First-principles data

compound, space group, case, experimental value, functional, remark, result
Sm2SCl4, C2/c, electron carriers, -, r2SCAN with spin–orbit coupling, -, thermoelectric power at 600 K and a carrier density of 1e+18 cm⁻³ -752 uV/K; thermoelectric power at 600 K and a carrier density of 1e+19 cm⁻³ -554 uV/K; thermoelectric power at 600 K and a carrier density of 1e+20 cm⁻³ -356 uV/K; thermoelectric power at 600 K and a carrier density of 1e+21 cm⁻³ -164 uV/K
ordered Mg0.6Zn0.4O, I4/mmm, applied [001]–[100] shear of +3.6%, -, B3LYP, -, computed Eg 4.42 eV
amorphous Hf14.9Y13.5Zr7.1O64.4, -, -, -, r2SCAN with HSE06's shift, a learned potential made the glass, computed optical band gap (Tauc) 5.410 eV; refractive index at 633 nm 2.085
TaVN2, Pmm2, -, -, DFT-HSE06, without LO-TO splitting, highest phonon wavenumber at q = 0 (without LO–TO splitting) 661 1/cm
Mn2Ga5, P4/mbm, at 300 K, -, DFT-r2SCAN, -, median group velocity of heat-carrying phonons along the direction of lowest thermal conductivity 1.7 km/s; median phonon scattering time for heat-carrying modes in the direction of poorest heat conduction 6.1 ps
barium triselenide, Pc, -, "BaSe3 (BaS3 type, P-421m): density = 5.52 g/cm³ (X-ray powder diffraction)", r2SCAN+rVV10, -, shear modulus μ 6.6 GPa; E-modulus 18.5 GPa; transverse contraction ratio 0.39; D_calc 4.92 g/cm³; modulus of hydrostatic compression 27.8 GPa; AU 3.4
Rb3LaCe2S6, C2/m, -, -, r2SCAN+rVV10, -, effective mass of electrons 2.20 m₀
Zr3Zn2O, P4132, -, -, DFT-r2SCAN, -, minimum zirconium–oxygen bond distance d_min 2.28 Å; nearest-neighbour Zn–Zn distance 2.69 Å
AgAlTeS, Cc, -, -, r2SCAN and r2SCAN+rVV10, signs depend on the cell's orientation, ionic contribution to the Pockels coefficient r42 -0.79 pm/V; ionic contribution to the Pockels coefficient r51 0.87 pm/V; ionic contribution to the Pockels coefficient r13 0.65 pm/V; ionic contribution to the Pockels coefficient r23 -0.43 pm/V; ionic contribution to the Pockels coefficient r53 0.24 pm/V; ionic contribution to the Pockels coefficient r31 -0.06 pm/V
YNiCuAl, R3m, -, -, DFT-r2SCAN, -, R(450 nm) 53 %; R(550 nm) 53 %; R(633 nm) 55 %; R(650 nm) 57 %
YZnPO, R-3m, calculated at 300 K, -, DFT-r2SCAN, -, upper cut-off frequency enclosing 50% of the integrated spectral thermal conductivity κ(ω) for 100 nm grains 87 1/cm; upper cut-off frequency enclosing 90% of the integrated spectral thermal conductivity κ(ω) for 100 nm grains 158 1/cm
NaTl2CrF6, Fm-3m, at 300 K, -, r2SCAN+U, -, size of cubic forces relative to harmonic forces in per cent for classical thermal motion 19; four-phonon scattering as a percentage of all scattering of heat-carrying phonons 32; 100 × κC/(κP + κC) 22